r2SCAN meta-GGA run on Ho2ZrS5 [Pnma] finished: conduction-band effective mass = 0.85 m_e
Boltzmann equation in r2SCAN run on Cu4CdZnO8 [I-4], temperature: 300 finished: direction-averaged lattice contribution to the thermal conductivity at room temperature from Boltzmann transport theory at the r2SCAN level = 2.93 W/(m·K), lowest directional κ_L at room temperature (r2SCAN, phonon BTE) = 2.63 W/(m·K), lattice thermal conductivity anisotropy ratio κ_max/κ_min at room temperature (BTE, r2SCAN) = 1.34, mean ratio of phonon line width to phonon frequency at room temperature (DFT-BTE, r2SCAN) = 3.36 %, proportion of κ_L due to wave-like phonon tunnelling at room temperature (Boltzmann equation, r2SCAN) = 15.79 %
rSCAN run on LiPbNO [R3m] (remark: doubtful: it includes the strain energy of another functional's geometry) finished: ΔH_f = -0.49 eV/atom
r2SCAN+rVV10 run on TlPb2AcBr8 [P2/m] finished: 6s-projected electron count per Tl site in the occupied bands = 2.0, VBM-referenced center of mass of the occupied Tl 6s partial DOS = -3.24 eV, 6p-projected electron count per Tl site in the occupied bands = 0.8, 6s-projected electron count per Pb site in the occupied bands = 2.0, VBM-referenced center of mass of the occupied Pb 6s partial DOS = -6.71 eV, 6p-projected electron count per Pb site in the occupied bands = 1.3
r2SCAN+rVV10 run on Ba5SnI4 [I4/m] finished: density of states at the Fermi level = 0.43 per eV per atom
r2SCAN with spin–orbit coupling run on Co5Ni [Cmmm] finished: dimensionless magnetic hardness (κ) = 0.29, spin contribution to the magnetization = 1.81 T
r2SCAN meta-GGA run on Ta4Co5 [I4/mmm] finished: G = 87.3 GPa, modulus of elasticity = 231 GPa, ν = 0.32, ρ_calc = 13.6 g/cm3, modulus of hydrostatic compression = 217 GPa, elastic anisotropy index Aᵁ = 0.76
DFT-LDA run on In2PBi [I-42d] finished: lowest optical phonon frequency at Γ (imaginary shown as negative) = 35.36 1/cm
r2SCAN meta-GGA run on BaAl4O7 [Pnma] finished: pressure coefficient dω/dp of the highest optical phonon = 5.1 cm-1/GPa, mode Grüneisen parameter γ of the highest optical phonon = 0.20, bulk modulus of elasticity = 38 GPa
r2SCAN+rVV10 run on Ba2YAlSe5 [P-1] finished: m_e* at 2° from b = 0.34 m_e, CB effective mass m_e* at 10° from the a* direction = 0.62 m_e, m_e* (9° from c*) = 1.2 m_e
r2SCAN meta-GGA run on PdSnTe [Pca21] finished: ρλ along the worst axis = 91.2 ×10⁻¹⁶ Ω m²
r2SCAN meta-GGA run on Mg2AgSn [P21/m] finished: density of states at the Fermi level = 0.26 per eV per atom
r2SCAN+rVV10 run on Zn2Sn2SbP3 [C2] finished: first-neighbor distance r(Zn–P) = 2.37 Å, first-neighbor distance r(Sn–P) = 2.52 Å, first-neighbor distance r(Zn–Sb) = 2.61 Å
r2SCAN+rVV10 run on Rb2SnBr2Cl2 [I4/mmm] finished: conduction-band effective mass = 0.34 m_e
GGA-PBEsol run on Ta6NiPt3 [Amm2], +1.5% (100) biaxial strain finished: atomic volume = 16.5 Å³/atom
r2SCAN meta-GGA run on Ba3Al deposited on amorphous ZrO2 (remark: a learned potential made the glass; this method failed a lab check: effective work function on HfO₂) finished: Φ_m,eff = 3.53 eV
PBEsol+DMFT at 600 K run on Ti3CrAl2N2 [P63/mmc], double counting: following, bands: pbesol, kelvin: 600 finished: minimum of the magnetic-ion character at the VBM and at the CBM (DMFT, 0 if gapless or if the gap is set by a wide band) = 0.00 %
PBE, Reuss's bound, as under hydrostatic pressure run on xenotime TbPO4 finished: bulk elastic modulus = 129 GPa
r2SCAN meta-GGA run on Mg3CrN4 [Pmn21], temperature: 300 K finished: median heat-carrier MFP = 96 nm, κ-weighted median phonon speed = 4.3 km/s, median τ of heat-carrying phonons = 20 ps
PET-OMAD-S (machine-learned potential) run on ZrTiPt2Si2 [P-4m2], -3% (001) biaxial strain finished: lowest optical phonon frequency at Γ (imaginary shown as negative) = 100.7 1/cm
r2SCAN meta-GGA run on NbCrGaC [P-6m2] finished: mean Bader effective charge Q_B of Nb = 1.18 e, mean Bader effective charge Q_B of Cr = 1.03 e, mean Bader effective charge Q_B of Ga = -0.53 e, mean Bader effective charge Q_B of C = -1.69 e
r2SCAN+U run on KCuScF6 [C2] finished: 2p-projected electron count per F site in the occupied bands = 5.7, VBM-referenced center of mass of the occupied F 2p partial DOS = -2.63 eV
r2SCAN meta-GGA run on fluorite-type PtSn2 [Fm-3m] finished: superconducting T_c for a Coulomb pseudopotential of 0.10 = 0.15 K, superconducting T_c for a Coulomb pseudopotential of 0.16 = 0.00 K
r2SCAN meta-GGA run on Cu6TaNbSe8 [F-43m] finished: 1D u_rms(Cu) at 298 K = 0.120 Å, 1D u_rms(Ta) at 298 K = 0.081 Å, 1D u_rms(Nb) at 298 K = 0.081 Å, 1D u_rms(Se) at 298 K = 0.101 Å